At the PBEsol+D3(BJ) level, a neutral Al vacancy defect (site 2 of 3) in ordered Ga0.5Al0.5As (#156) (calculated in a cell of 48 atoms) shows a highest spin magnetic moment among all atomic sites of 0.182 μB.
According to BLYP, a (001) slab of TaTi2O6 (#136) (8.9 Å thick film) has a highest spin magnetic moment among all atomic sites of 0.575 μB.
At the HSE06+D3(BJ) level, HoSCl (#59) shows a highest spin magnetic moment among all atomic sites of 3.950 μB.
At the LDA (VWN) level, Y3Ni2MnAl3 (#189) (all spins aligned parallel) shows a highest spin magnetic moment among all atomic sites of 2.321 μB.
According to r²SCAN, K2Pd2CoS4 (#69) (AFM stacking of FM (100) layers) has a highest spin magnetic moment among all atomic sites of 1.090 μB.
At the r²SCAN level, Ta2VPd9 (#123) (remark: doubtful) shows a highest spin magnetic moment among all atomic sites of 2.385 μB.
At the PBE0 level, Cu2MnSiSSe3 (#8) (in the unit cell of Cu2CdSiSSe3) shows a highest spin magnetic moment among all atomic sites of 4.501 μB.
At the GGA-PBEsol level, NdNi4Cu (#65) (+1.5% equibiaxial strain in (001), other strain components zero) shows a highest spin magnetic moment among all atomic sites of 2.949 μB and a mean in-plane stress (negative in compression) of 4.804 GPa.
According to GGA-PBEsol, a (110) slab of UAu2Al2 (#67) (4.3 Å thick film) (remark: not the ground state; doubtful: differences from other cells or methods may come from unequal k-meshes, smearings or other settings) has a highest spin magnetic moment among all atomic sites of 2.440 μB.
At the r²SCAN level, KH3Cu2Se2O10 (#12) shows a highest spin magnetic moment among all atomic sites of 0.723 μB.
At the r²SCAN-L level, Ba2LuFeO6 (#225) (remark: not the ground state) shows a highest spin magnetic moment among all atomic sites of 2.299 μB.
At the GGA-PBEsol level, Na3PuO4 (#69) (+2.4% (001) biaxial strain) shows a highest spin magnetic moment among all atomic sites of 2.629 μB, an energy relative to the unstrained structure of 5.839 meV/atom and a mean in-plane stress (negative in compression) of 2.905 GPa.
According to GGA-PBEsol, Li3Dy (#225) (in the unit cell of Mg3Dy) has a highest spin magnetic moment among all atomic sites of 4.552 μB.
At the LDA+U level, LiFeF4 (#65) (-0.8% uniaxial strain parallel to [100]) shows a highest spin magnetic moment among all atomic sites of 4.224 μB.
According to HSE, Ca2MnO3 (Immm) (+3.6% uniaxial strain along [010]) has a highest spin magnetic moment among all atomic sites of 4.560 μB.
According to PBEsol+U+SOC, BeMnO2 (#122) (remark: not the ground state) has a highest spin magnetic moment among all atomic sites of 4.548 μB and a largest absolute orbital contribution to an atom's magnetic moment of 0.000 μB.
According to r²SCAN+D3(BJ), AuFeIBr3 (#1) has a highest spin magnetic moment among all atomic sites of 3.740 μB.
At the HSE level, K3OsS4 (#139) (in the unit cell of Rb3OsS4) shows a highest spin magnetic moment among all atomic sites of 0.852 μB.
According to GGA-PBEsol, MnBeSe2 (I-42d) (on the lattice of MgBeSe2) has a highest spin magnetic moment among all atomic sites of 4.187 μB.
According to HSE12s, KCr2F7 (Cmmm) (on the lattice of KTi2F7) has a highest spin magnetic moment among all atomic sites of 2.584 μB.
According to r²SCAN, MnPtBr6 (#148) (remark: doubtful: two programs disagree under PBEsol) has a highest spin magnetic moment among all atomic sites of 4.504 μB.
At the HSE level, EuZnSbF (P4/nmm) shows a highest spin magnetic moment among all atomic sites of 6.718 μB.
According to PBEsol+U+SOC, C4H12CuN2O4 (#14) has a highest spin magnetic moment among all atomic sites of 0.637 μB and a largest absolute orbital contribution to an atom's magnetic moment of 0.041 μB.
At the r²SCAN level, Ni on the vanadium site in VTaO4 (#119) (site fraction 1/5) (remark: doubtful) shows a highest spin magnetic moment among all atomic sites of 1.665 μB.
According to GGA-PBEsol, Sr2VO3 (#164) (remark: not the ground state) has a highest spin magnetic moment among all atomic sites of 2.236 μB.
According to PBEsol+SOC, RbNiC2N2Br (#139) has a highest spin magnetic moment among all atomic sites of 1.431 μB and a largest absolute orbital contribution to an atom's magnetic moment of 0.101 μB.
According to GGA-PBEsol, CuNiGe3O8 (Cm) (-2.25% biaxial strain in the (100) plane, other dimensions held) has a highest spin magnetic moment among all atomic sites of 1.562 μB and a mean in-plane stress (negative in compression) of -11.54 GPa.
At the HSEsol level, 1T-VTe2 shows a highest spin magnetic moment among all atomic sites of 1.847 μB.
At the GGA-PBEsol level, SrCuCrS3 (Cmcm) (spins 120° spiral) shows a highest spin magnetic moment among all atomic sites of 2.814 μB and a magnetic energy difference ΔE vs. the FM-start calculation of 17.52 meV per Cr atom.
At the HSE level, HCoOCl (P63mc) (spins parallel) shows a highest spin magnetic moment among all atomic sites of 2.574 μB.
According to r²SCAN, LuCoGaO4 (#8) (at a pressure of 3 GPa) has a highest spin magnetic moment among all atomic sites of 2.505 μB.
According to BLYP+U, AmCl2 (P21/c) has a highest spin magnetic moment among all atomic sites of 6.500 μB.